DFT results

SnP2Se6 [R3]; r2SCAN+rVV10 and r2SCAN; average energy of the polar longitudinal-optic modes 21 meV